Calculated properties

* Be₃SiB₂ (P-4m2): r2SCAN conventional cell volume (6 atoms) 51.36 Å³, volume per atom 8.560 Å³
* HfV₂In₄ (I4/mmm): HSE06 conventional cell volume 268.0 Å³, number of formula units Z 2
* YAg2ScO4 (P-3m1): r2SCAN conventional cell volume (8 atoms) 121.2 Å³, volume per atom 15.15 Å³
* TiWC (P3m1): PBEsol conventional cell volume 36.94 Å³, number of atoms in the cell 3, volume per atom 12.31 Å³
* BeCdO₂ (Pmn2₁): LDA conventional cell volume 79.82 Å³, number of formula units Z 2
* CaTl₂Bi₂ (P6₃/mmc): HISS conventional cell volume (10 atoms) 357.5 Å³, volume per atom 35.75 Å³
* KMn2H5 (P321): r2SCAN conventional cell volume (Z = 1) 120.5 Å³
* diamond cubic Si (Fd-3m): GFN1-xTB (tight binding) conventional cell volume 175.9 Å³, number of atoms in the cell 8
* LaCrO₃ (R-3c): PBE conventional cell volume (hexagonal axes) 355.1 Å³, number of formula units Z 6
* cubic LaMnO₃: SevenNet-0 (machine-learned potential) conventional cell volume (5 atoms) 61.35 Å³, volume per atom 12.27 Å³
* Cs2ThI6 (P-3m1): r2SCAN conventional cell volume (Z = 1) 445.5 Å³, volume per atom 49.50 Å³
* KGdZnTe3 (Cmcm): r2SCAN conventional cell volume (24 atoms) 816.7 Å³
* FeMn₄ (I4/m): TM (remark: not the ground state; doubtful) conventional cell volume (10 atoms) 103.6 Å³
* Cu₂CoO₄ (Fd-3m): r²SCAN+U conventional cell volume (56 atoms) 562.8 Å³
* In₄GaScAs₆ (Pmm2): r2SCAN conventional cell volume (12 atoms) 330.2 Å³, volume per atom 27.52 Å³
* Rh₃Cu₇ (C2/m): PBEsol conventional cell volume 242.1 Å³, number of atoms in the cell 20